First-principles data

When Ba4Sn2O (P21/m) is calculated with r2SCAN+SOC (remark: The undoped crystal's own electrons and holes change the coefficient by 10 μV/K or more up to 10²⁰ per cm³ at 300 K, up to 10²⁰ at 600 K and up to 10²⁰ at 900 K, and the second set's often at heavier doping and lower temperature too. Those values, of which some even have their sign reversed, hang on the overlap, and on giving electrons and holes the same relaxation time. r2SCAN can close a real gap. HSE06 gives these bands no gap), the relaxation-time-normalized conductivity at 300 K (undoped, third-highest principal value) is 3.0 ×10¹⁸ per Ω m s, the relaxation-time-normalized conductivity at 600 K (undoped, third-highest principal value) is 4.0 ×10¹⁸ per Ω m s and the relaxation-time-normalized conductivity at 900 K (undoped, third-highest principal value) is 4.5 ×10¹⁸ per Ω m s.

When Zn₂CdMg₂Te₅ (I4̄m2) is calculated with r2SCAN+SOC, the σ/τ (undoped, 900 K) is 0.00011 ×10¹⁸ per Ω m s.

When ZnHgSe₂ (Pmn2₁) is calculated with r2SCAN+SOC (remark: The undoped crystal's own electrons and holes change the coefficient by 10 μV/K or more up to 10¹⁹ per cm³ at 600 K and up to 10¹⁹ at 900 K, and the second set's often at heavier doping and lower temperature too. Those values, of which some even have their sign reversed, hang on the gap, and on giving electrons and holes the same relaxation time. r2SCAN usually makes a gap too narrow), the σ/τ (undoped, 600 K) is 0.15 ×10¹⁸ per Ω m s and the σ/τ (undoped, 900 K) is 0.67 ×10¹⁸ per Ω m s.

When Bi₂Ca₂O₂S₃ (C2/m) is calculated with r2SCAN+SOC, the intrinsic electrical conductivity in the most conductive direction divided by the relaxation time at 900 K is 0.0019 ×10¹⁸ per Ω m s, the undoped σ/τ along the second-best conducting axis at 900 K is 0.00059 ×10¹⁸ per Ω m s and the relaxation-time-normalized conductivity at 900 K (undoped, third-highest principal value) is 0.00024 ×10¹⁸ per Ω m s.

We ran r2SCAN+SOC on Cu₄BaS₃ (Cmcm) (remark: The undoped crystal's own electrons and holes change the coefficient by 10 μV/K or more up to 10¹⁸ per cm³ at 300 K, up to 10¹⁹ at 600 K and up to 10²⁰ at 900 K, and the second set's often at heavier doping and lower temperature too. Those values, of which some even have their sign reversed, hang on the gap, and on giving electrons and holes the same relaxation time. r2SCAN usually makes a gap too narrow. HSE06 gives these bands a gap of 0.88 eV) and found that its σ/τ (undoped, 300 K) is 0.033 ×10¹⁸ per Ω m s, its σ/τ (undoped, 600 K) is 0.54 ×10¹⁸ per Ω m s and its σ/τ (undoped, 900 K) is 1.7 ×10¹⁸ per Ω m s.

We ran r2SCAN+SOC on CaAlSiH (P3m1) (remark: The undoped crystal's own electrons and holes change the coefficient by 10 μV/K or more up to 10¹⁸ per cm³ at 600 K and up to 10¹⁹ at 900 K, and the second set's often at heavier doping and lower temperature too. Those values, of which some even have their sign reversed, hang on the gap, and on giving electrons and holes the same relaxation time. r2SCAN usually makes a gap too narrow. HSE06 gives these bands a gap of 0.89 eV) and found that its a-axis electrical conductivity per relaxation time σ/τ of the undoped material at 600 K is 0.019 ×10¹⁸ per Ω m s, its a-axis electrical conductivity per relaxation time σ/τ of the undoped material at 900 K is 0.27 ×10¹⁸ per Ω m s, its intrinsic σ/τ along c at 600 K is 0.0074 ×10¹⁸ per Ω m s and its intrinsic σ/τ along c at 900 K is 0.10 ×10¹⁸ per Ω m s.

We ran r2SCAN+SOC on cadmium indium selenide (I4̄2m) and found that its σ/τ (undoped, 600 K) is 5.5e-05 ×10¹⁸ per Ω m s and its σ/τ (undoped, 900 K) is 0.0045 ×10¹⁸ per Ω m s.

We ran HSE06+SOC on Y3BiO3 (C2/m) and found that its intrinsic electrical conductivity in the most conductive direction divided by the relaxation time at 600 K is 0.091 ×10¹⁸ per Ω m s, its intrinsic electrical conductivity in the most conductive direction divided by the relaxation time at 900 K is 1.4 ×10¹⁸ per Ω m s, its undoped σ/τ along the second-best conducting axis at 600 K is 0.0072 ×10¹⁸ per Ω m s, its undoped σ/τ along the second-best conducting axis at 900 K is 0.090 ×10¹⁸ per Ω m s, its relaxation-time-normalized conductivity at 600 K (undoped, third-highest principal value) is 0.0030 ×10¹⁸ per Ω m s and its relaxation-time-normalized conductivity at 900 K (undoped, third-highest principal value) is 0.039 ×10¹⁸ per Ω m s.